First-principles data

Within DFT-r2SCAN, La2ScGa6 (space group P-6m2) is found to have a conventional cell volume of 197.8 Å³, a number of formula units Z of 1 and a volume per atom of 21.98 Å³. hexagonal GaTi3N2 (space group No. 194) was studied in DFT-r2SCAN, where its conventional cell volume (12 atoms) equals 141.0 Å³. trigonal NiGaS2 (space group No. 164) was studied in rev-vdW-DF2, where its conventional cell volume (8 atoms) equals 146.4 Å³. Within r²SCAN+U, PbFeO(BO3) (space group Pnma) is found to have a conventional cell volume of 355.6 Å³, a number of atoms in the cell of 28 and a volume per atom of 12.70 Å³. triclinic In2AlGa3As6 (space group No. 1) was studied in SOGGA11, where its conventional cell volume equals 296.2 Å³, its number of atoms in the cell equals 12 and its volume per atom equals 24.68 Å³. monoclinic Ti8C3N4 (space group No. 12) was studied in DFT-r2SCAN, where its conventional cell volume equals 310.8 Å³, its number of atoms in the cell equals 30 and its volume per atom equals 10.36 Å³. Within WC, orthorhombic Al5As3Se3 (space group No. 25) is found to have a conventional cell volume of 262.6 Å³, a number of atoms in the cell of 11 and a volume per atom of 23.88 Å³. Within DFT-PBE, tetragonal GaAl6BSb8 (space group No. 111) is found to have a conventional cell volume of 457.2 Å³, a number of atoms in the cell of 16 and a volume per atom of 28.57 Å³.